Simulation summary

## Mg<sub>14</sub>HgZnO<sub>16</sub> [P4/mmm]
HSE06 results
unit cell volume: 311.4 Å³
number of atoms in the cell: 32

## TaNb<sub>2</sub>SnH [Ama2]
r²SCAN results
unit cell volume: 307.6 Å³
number of formula units Z: 4

## Ca2ZnGe [Fm-3m]
PET-OMat-S (machine-learned potential) results
unit cell volume: 390.9 Å³
number of formula units Z: 4

## LiTl<sub>4</sub>GaO<sub>4</sub> [I-4]
r²SCAN results
unit cell volume (Z = 2): 379.2 Å³

## C<sub>7</sub>H<sub>6</sub>S<sub>4</sub> [P2<sub>1</sub>/c]
r2SCAN+rVV10 results
unit cell volume: 843.9 Å³
number of atoms in the cell: 68
volume per atom: 12.41 Å³

## Cs<sub>2</sub>CuAuC<sub>4</sub> [P4/mmm]
r²SCAN results
unit cell volume (8 atoms): 232.2 Å³

## CdZr<sub>3</sub> [Fmmm]
r²SCAN results
unit cell volume (Z = 4): 354.2 Å³

## Nb<sub>3</sub>FeCu [Fmmm]
r²SCAN results
unit cell volume (Z = 8): 636.1 Å³

## Hf<sub>2</sub>V<sub>3</sub>Mo<sub>2</sub> [C2/m]
PET-MAD-S 1.6 (machine-learned potential) results
unit cell volume (Z = 2): 227.9 Å³

## Ti<sub>3</sub>GaC [P4/mbm]
r²SCAN results
unit cell volume: 142.3 Å³
number of formula units Z: 2
volume per atom: 14.23 Å³

## Cd1 O2 Sr1 [P4/mmm]
PBEsol results
unit cell volume: 59.26 Å³
number of formula units Z: 1
volume per atom: 14.81 Å³

## NiAuBi<sub>2</sub> [P-3m1]
HSE06 results
unit cell volume (Z = 1): 89.07 Å³